Simulation summary

rhombohedral Rh8Y3Zn [R3m]; DFT-r2SCAN; energy above hull (E_hull) 62 meV per atom; E_coh 5.38 eV/atom; DOS at the Fermi level 0.66 per eV per atom; bare electronic specific heat coefficient γ 18.8 mJ/(mol K²); density ρ 9.39 g/cm³
rhombohedral BiFeNaNbO6 [R3]; a learned potential, harmonic, on a structure that the potential relaxed and DFT didn't; ω_upper/ω_lower of the lowest phonon gap (MLIP, 1 if none) 1.02; EZP (ML potential) 60.1 meV per atom; harmonic lattice entropy at 298 K from ML force field phonons 220 J/(mol K)
tetragonal Ti3Tl [I4/mmm]; PBEsol+DMFT at 600 K with a fixed double counting; smaller of the magnetic-ion shares of the valence and conduction band edge states in DMFT, taken as 0 when no gap exists or a wide band sets it 0.00 %; electronic heat capacity coefficient by DMFT 9.32 mJ/(mol K²)
orthorhombic BaO5RhSr2 [Immm]; DFT-r2SCAN; phonon contribution to the entropy (T = 50 K) 18.0 J/(mol K); phonon contribution to the entropy (T = 100 K) 63.0 J/(mol K); phonon contribution to the entropy (T = 200 K) 152.1 J/(mol K); phonon contribution to the entropy (T = 298 K) 223.2 J/(mol K); phonon contribution to the entropy (T = 600 K) 365.4 J/(mol K); phonon contribution to the entropy (T = 1000 K) 477.0 J/(mol K)
monoclinic NTa4 [C2/m]; PET-MAD, harmonic, at constant volume, on a structure that the potential relaxed and DFT didn't; harmonic phonon heat capacity at 298 K calculated with a machine-learned potential 110.5 J/(mol K)
orthorhombic CuMnSrTe3 [Cmcm]; r2SCAN+rVV10; energy above hull (E_hull) 73 meV per atom; E_coh 3.67 eV/atom; DOS at the Fermi level 0.43 per eV per atom; bare electronic specific heat coefficient γ 6.12 mJ/(mol K²); density ρ 6.22 g/cm³; formation enthalpy with spin-orbit coupling -0.825 eV/atom
orthorhombic MgP2Sr2 [Cmc21]; r2SCAN+rVV10; phonon contribution to the entropy (T = 50 K) 15.0 J/(mol K); phonon contribution to the entropy (T = 100 K) 50.5 J/(mol K); phonon contribution to the entropy (T = 200 K) 113.5 J/(mol K); phonon contribution to the entropy (T = 298 K) 158.0 J/(mol K); phonon contribution to the entropy (T = 600 K) 241.5 J/(mol K); phonon contribution to the entropy (T = 1000 K) 304.5 J/(mol K)
rhombohedral C2CaO6V [R-3]; r2SCAN+U; isochoric molar heat capacity at 50 K 21 J/(mol K); isochoric molar heat capacity at 100 K 68 J/(mol K); isochoric molar heat capacity at 200 K 124 J/(mol K); isochoric molar heat capacity at 298 K 155 J/(mol K); isochoric molar heat capacity at 600 K 206 J/(mol K); isochoric molar heat capacity at 1000 K 230 J/(mol K)